HSE06 hybrid DFT run on cubic BAs, vacancy–beryllium defect pair (V_As–Be_B) (remark: Be_B–v_As can rearrange into a lower defect; v_As(+1) can rearrange into a lower defect) finished: association energy for Be_B′ + V_As^• -> (Be_B–V_As)^× (energy cost of separating the pair) = 1.43 eV
PBE0 run on β-Ga2O3, sulfur–aluminum defect pair (S_O–Al_Ga) (remark: the host may rearrange around Al_Ga–S_O(+4); S_O(+4) may not be converged; the host may rearrange around S_O(+4)) finished: association energy for Al_Ga^× + S_O^•••• -> (Al_Ga–S_O)^•••• (energy cost of separating the pair) = 0.01 eV
PBE0 run on wurtzite AlN (space group P63mc), B on Al's site next to Si on Al's site finished: association energy for B_Al^• + Si_Al^• -> (B_Al–Si_Al)^•• (energy cost of separating the pair) = -0.38 eV, association energy for B_Al^× + Si_Al^• -> (B_Al–Si_Al)^• (energy cost of separating the pair) = 0.01 eV, association energy for B_Al^× + Si_Al′ -> (B_Al–Si_Al)′ (energy cost of separating the pair) = 0.98 eV
r2SCAN meta-GGA run on wurtzite ZnO (space group P63mc), Li on Zn's site next to Si on Zn's site (remark: Li_Zn probably holds its hole too weakly here) finished: association energy for Li_Zn′ + Si_Zn^•• -> (Li_Zn–Si_Zn)^• (energy cost of separating the pair) = 1.05 eV
HSE06 hybrid DFT run on monoclinic ZrO2 (space group P2_1/c, #14), titanium–nitrogen defect pair (Ti_Zr–N_O) finished: association energy for EF at midgap (energy cost of separating the pair) = 0.11 eV, association energy for EF at the CBM (energy cost of separating the pair) = -0.37 eV, association energy for neutral pair from neutral constituents (energy cost of separating the pair) = 0.31 eV
HSE06 hybrid DFT run on HfO2 (space group Pca21), Y on Hf's site next to Zr on Hf's site (remark: the host may rearrange around Y_Hf(+1)) finished: association energy for Y_Hf^• + Zr_Hf^× -> (Y_Hf–Zr_Hf)^• (energy cost of separating the pair) = 0.02 eV
PBE0 run on rutile SnO2, vacancy–antimony defect pair (V_Sn–Sb_Sn) (remark: Sb_Sn–v_Sn can rearrange into a lower defect; v_Sn can rearrange into a lower defect) finished: association energy for Sb_Sn^• + V_Sn′′′ -> (Sb_Sn–V_Sn)′′ (energy cost of separating the pair) = 1.75 eV
HSE06 hybrid DFT run on wurtzite GaN (space group P6_3mc, #186), fluorine–fluorine defect pair (F_i–F_i) (remark: F_i can rearrange into a lower defect) finished: association energy for EF at the CBM (energy cost of separating the pair) = 0.01 eV